First-principles data

Within HISS, monoclinic AlLa4SbSe2 in P2/m is found to have a cell volume V of 250.0 Å³ and a number of formula units Z of 1.

monoclinic C6F12Te2 in P21/c was studied in r²SCAN, where its cell volume (Z = 2) equals 599.2 Å³.